{"compound": "Ba2VO4", "space_group": "P21/c", "method": "r²SCAN+U", "energy of the lowest non-altermagnetic order relative to the lowest altermagnetic order [meV per magnetic atom]": -1.3}